According to HSE, Au2(Se6)(AsF6)2 in P-1 has a theoretical band gap of 2.14 eV.
According to HSE, a C26H36Cd2N2S6(001) slab in P-1 (top layer H, then CH4 (out of CdCH6), C (out of CS) and CNH2, from the bulk band edges) has a surface ionization energy of 4.28 eV.